Computed values

WNiAl (Cmmm)
functional: DFT-PBEsol
cell volume (12 atoms): 160.6 Å³